First-principles data

crystal & space group & system & measured & method & remark & result \\
\hline
AgNbNi$_4$ & F$\bar{4}$3m & - & - & PET-OMat-S (machine-learned potential) & - & lowest optical phonon frequency at Γ (imaginary shown as negative) 97.29 cm⁻¹ \\
RuPdAs & F-43m & - & - & HSE06 & - & lowest optical phonon frequency at Γ (imaginary shown as negative) 220.5 cm⁻¹ \\
BInNP & P3m1 & - & - & PET-OMAD-S (machine-learned potential) & - & lowest optical phonon frequency at Γ (imaginary shown as negative) 121.0 cm⁻¹ \\
ordered HgS$_{0.25}$Se$_{0.75}$ & Cm & - & - & MACE-MPA-0 (machine-learned potential) & - & lowest optical phonon frequency at Γ (imaginary shown as negative) 19.26 cm⁻¹ \\
AlPd$_2$Y & P6$_3$/mmc & under +3.38% shear between [11$\bar{2}$0] and [1$\bar{1}$00] & - & r2SCAN & - & lowest optical phonon frequency at Γ (imaginary shown as negative) 74.05 cm⁻¹ \\
wurtzite SeZn & P6$_3$mc & -4.5% (10$\bar{1}$0) biaxial strain, out-of-plane dimension fixed & unstrained SeZn (F-43m): refractive index = 2.44 (at 2000 nm, 298 K); unstrained SeZn (cubic, F-43m): electronic permittivity = 5.9 & r2SCAN & - & lowest optical phonon frequency at Γ (imaginary shown as negative) 42.23 cm⁻¹; average high-frequency dielectric constant 6.274; long-wavelength index of refraction (isotropic average) 2.505 \\
ordered Ba$_{0.5}$Ca$_{0.5}$ & Cmmm & in the BaSr lattice & - & MACE-MPA-0 (machine-learned potential) & - & lowest optical phonon frequency at Γ (imaginary shown as negative) 32.16 cm⁻¹ \\
Al$_2$Cu$_4$ScZn & P4/mmm & - & - & HSE06 & - & lowest optical phonon frequency at Γ (imaginary shown as negative) 44.85 cm⁻¹ \\
Cd$_2$Cl$_2$F$_4$InTl & I4mm & external pressure of 1 GPa & - & PBEsol & - & lowest optical phonon frequency at Γ (imaginary shown as negative) 44.64 cm⁻¹; average high-frequency dielectric constant 3.838; long-wavelength index of refraction (isotropic average) 1.959 \\
BaNi$_2$P$_2$ & I4/mmm & - & - & HSE12 & doubtful: it relaxed to a cell whose proportions differ from the given one's by over 8% & lowest optical phonon frequency at Γ (imaginary shown as negative) -76.15 cm⁻¹ \\
ordered Hf$_{0.5}$Zr$_{0.5}$N & P$\bar{3}$m1 & - & - & SevenNet-0 (machine-learned potential) & - & lowest optical phonon frequency at Γ (imaginary shown as negative) 83.63 cm⁻¹ \\
AgAuPt$_2$ & P2/m & under biaxial strain of +1% in the (001) plane & - & PET-MAD-S 1.6 (machine-learned potential) & - & lowest optical phonon frequency at Γ (imaginary shown as negative) 68.44 cm⁻¹ \\
IrMn8 & I4/mmm & - & - & SevenNet-l3i5 (machine-learned potential) & not the ground state & lowest optical phonon frequency at Γ (imaginary shown as negative) 126.6 cm⁻¹ \\
AuI$_7$PbSn & P1 & - & - & r2SCAN & - & lowest optical phonon frequency at Γ (imaginary shown as negative) 18.80 cm⁻¹ \\
InLuOY$_2$ & P4/mmm & external pressure of 15 GPa & - & PBEsol & - & lowest optical phonon frequency at Γ (imaginary shown as negative) 122.6 cm⁻¹ \\
Al$_3$Co & Cmcm & - & - & EAM (force field) & - & lowest optical phonon frequency at Γ (imaginary shown as negative) 122.4 cm⁻¹ \\
Al6P3As2Sb & Pmm2 & - & - & PBEsol & - & lowest optical phonon frequency at Γ (imaginary shown as negative) 54.87 cm⁻¹ \\
CaZn3Ge & I4mm & - & - & PBEsol & - & lowest optical phonon frequency at Γ (imaginary shown as negative) 81.98 cm⁻¹; phonon-induced electrical resistivity parallel to the basal plane at room temperature 12.71 μΩ-cm; phonon-limited electrical resistivity ρ$_c$ at room temperature 11.86 μΩ-cm; dimensionless electron–phonon coupling λ$_{el}$-ph 0.344; conduction-electron mean free path at room temperature 12.35 nm \\
Al$_3$Nb$_2$TaTi$_3$W$_3$ & Imm2 & - & - & PET-OMat-S+D3(BJ) (machine-learned potential) & - & lowest optical phonon frequency at Γ (imaginary shown as negative) 74.15 cm⁻¹ \\
ordered Mg$_{0.5}$Zn$_{0.5}$O & P4/nmm & [100] axis strained uniaxially by +1.5% & - & PBEsol & - & lowest optical phonon frequency at Γ (imaginary shown as negative) 121.0 cm⁻¹; Tr(κ$_L$)/3 at room temperature 12.56 W/m-K; basal-plane (⊥ c) lattice thermal conductivity at room temperature 13.81 W/m-K; lattice thermal conductivity parallel to c (300 K) 10.07 W/m-K; average lattice thermal conductivity of the isotopically pure crystal at room temperature 12.74 W/m-K \\
Ba$_2$O$_4$Pb & Pbam & - & - & HSE06 & - & lowest optical phonon frequency at Γ (imaginary shown as negative) 56.24 cm⁻¹ \\
PSbSiZn & Cc & - & - & r2SCAN & - & lowest optical phonon frequency at Γ (imaginary shown as negative) 77.15 cm⁻¹ \\
mazorite (Ba$_3$O$_8$P$_2$) & - & - & refractive index = 1.514 (at 589 nm, least principal value) & r2SCAN & - & lowest optical phonon frequency at Γ (imaginary shown as negative) 66.84 cm⁻¹; average high-frequency dielectric constant 3.111; long-wavelength index of refraction (isotropic average) 1.764; optical birefringence (extraordinary minus ordinary) -0.006 \\
H$_2$INa & P2$_1$/m & - & - & rVV10 & - & lowest optical phonon frequency at Γ (imaginary shown as negative) -90.94 cm⁻¹ \\